Compound, Space group, Functional, Result
Zn3Al2Cr12Se24, I-4m2, r2SCAN meta-GGA, "selenium 4p band centre (filled states only, valence band top at zero) -2.90 eV"
Rb2Ga2Se3, C2/m, r2SCAN+rVV10, "selenium 4p band centre (filled states only, valence band top at zero) -2.18 eV"
BiIrBr6, C2, r2SCAN+rVV10, "bromine 4p band centre (filled states only, valence band top at zero) -2.90 eV"
Ag2ThCl6, Pnnm, r2SCAN+rVV10, "chlorine 3p band centre (filled states only, valence band top at zero) -2.79 eV"
Bi2CuS3, P-1, r2SCAN+rVV10, "sulfur 3p band centre (filled states only, valence band top at zero) -3.40 eV"
Ba3SnTeS4, Cmcm, r2SCAN+rVV10, "tellurium 5s band centre (filled states only, valence band top at zero) -8.98 eV; n(Te 5p) per atom summed over filled states 5.4; tellurium 5p band centre (filled states only, valence band top at zero) -0.56 eV; n(S 3p) per atom summed over filled states 5.1; sulfur 3p band centre (filled states only, valence band top at zero) -2.14 eV"
Rb2UCl6, P21/c, r2SCAN+U, "chlorine 3p band centre (filled states only, valence band top at zero) -2.42 eV"
Rb2PaCl7, C2/c, r2SCAN+rVV10, "chlorine 3p band centre (filled states only, valence band top at zero) -1.56 eV"
CoSbS3, Pnma, r2SCAN meta-GGA, "sulfur 3p band centre (filled states only, valence band top at zero) -3.70 eV"
RbNa2LaBr6, R3, r2SCAN+rVV10, "bromine 4p band centre (filled states only, valence band top at zero) -0.87 eV"
potassium hexachlorostannate(IV), P21/c, r2SCAN+rVV10, "chlorine 3p band centre (filled states only, valence band top at zero) -1.16 eV"
CuGaCl4, P-42c, r2SCAN meta-GGA, "chlorine 3p band centre (filled states only, valence band top at zero) -3.98 eV"
Rb2PbInCl5, Cmc21, r2SCAN+rVV10, "indium 5s band centre (filled states only, valence band top at zero) -2.81 eV; n(In 5p) per atom summed over filled states 0.9; n(Cl 3p) per atom summed over filled states 5.6; chlorine 3p band centre (filled states only, valence band top at zero) -3.20 eV"
PbCdInCl5, C2/c, r2SCAN+rVV10, "indium 5s band centre (filled states only, valence band top at zero) -1.65 eV; n(In 5p) per atom summed over filled states 0.7; n(Cl 3p) per atom summed over filled states 5.5; chlorine 3p band centre (filled states only, valence band top at zero) -2.34 eV"
Rb2NaTl3Cl6, C2/m, r2SCAN+rVV10, "chlorine 3p band centre (filled states only, valence band top at zero) -1.46 eV"
Ag2MgGeS4, I-4, r2SCAN meta-GGA, "sulfur 3p band centre (filled states only, valence band top at zero) -2.82 eV"
RbLiNpBr6, P-31c, r2SCAN+U, "bromine 4p band centre (filled states only, valence band top at zero) -1.11 eV"
K2LiPuBr6, P21/c, r2SCAN+U, "bromine 4p band centre (filled states only, valence band top at zero) -1.95 eV"
K5BaNbAs4, Cc, r2SCAN+rVV10, "arsenic 4s band centre (filled states only, valence band top at zero) -9.20 eV; n(As 4p) per atom summed over filled states 4.4; arsenic 4p band centre (filled states only, valence band top at zero) -1.11 eV"
TlTiVCl6, C2/c, r2SCAN+U+rVV10, "vanadium 3d band centre (filled states only, valence band top at zero) -0.90 eV; n(Cl 3p) per atom summed over filled states 5.5; chlorine 3p band centre (filled states only, valence band top at zero) -3.73 eV"
NaLaCdCl6, P-31c, r2SCAN+rVV10, "chlorine 3p band centre (filled states only, valence band top at zero) -1.03 eV"
Cu2CdSnTe3S, Cm, r2SCAN+rVV10, "sulfur 3p band centre (filled states only, valence band top at zero) -4.23 eV"
Ba2LaInS5, Cmc21, r2SCAN+rVV10, "indium 5s band centre (filled states only, valence band top at zero) -5.86 eV; n(In 5p) per atom summed over filled states 1.6; n(S 3p) per atom summed over filled states 5.0; sulfur 3p band centre (filled states only, valence band top at zero) -1.30 eV"
KYHgCl6, P-31c, r2SCAN+rVV10, "chlorine 3p band centre (filled states only, valence band top at zero) -1.34 eV"
LaAg5Te4, Immm, r2SCAN+rVV10, "tellurium 5s band centre (filled states only, valence band top at zero) -11.59 eV; n(Te 5p) per atom summed over filled states 4.7; tellurium 5p band centre (filled states only, valence band top at zero) -3.03 eV"
Cs2YCuBr6, Fm-3m, r2SCAN+rVV10, "bromine 4p band centre (filled states only, valence band top at zero) -3.12 eV"
NaCu2UBr8, P-1, r2SCAN+U, "bromine 4p band centre (filled states only, valence band top at zero) -2.28 eV"
NaAgBiBr5, C2/c, r2SCAN+rVV10, "bromine 4p band centre (filled states only, valence band top at zero) -1.88 eV"
ZrSeSI2, P-1, r2SCAN+rVV10, "iodine 5p band centre (filled states only, valence band top at zero) -2.04 eV"
Sn7SBr12, R-3, r2SCAN+rVV10, "bromine 4p band centre (filled states only, valence band top at zero) -2.87 eV"
CsFePuCl6, C2, r2SCAN+U, "plutonium 5f band centre (filled states only, valence band top at zero) -0.56 eV; n(Cl 3p) per atom summed over filled states 5.5; chlorine 3p band centre (filled states only, valence band top at zero) -2.78 eV"
Na2Ca3PaTe6, C2/m, r2SCAN+rVV10, "tellurium 5p band centre (filled states only, valence band top at zero) -2.28 eV"